Computed values

Within QSGW, AsPRu in Pmn21, orthorhombic is found to have a minimum direct band gap (QSGW) of 1.38 eV.